Computed values

Within r2SCAN+D3(BJ), BaSiF₆ [#225] (biaxially strained by +1.5% in the (001) plane) is found to have an average ε_∞ of 1.735, a long-wavelength index of refraction (isotropic average) of 1.317 and an optical anisotropy Δn (n_e − n_o) of 0.003.
Within DFT-r2SCAN, Hg₂LiBSe₄ [#82] (ε_biax = +3% in the (001) plane, all other strains zero) (remark: doubtful) is found to have an average ε_∞ of 8.915 and a long-wavelength index of refraction (isotropic average) of 2.986.
Within DFT-PBEsol, VKN₂ [#227] (remark: doubtful) is found to have an average ε_∞ of 18.50 and a long-wavelength index of refraction (isotropic average) of 4.301.
Within DFT-r2SCAN, CdSnGeZnSe₄ [#6] (remark: doubtful) is found to have an average ε_∞ of 9.576 and a long-wavelength index of refraction (isotropic average) of 3.095.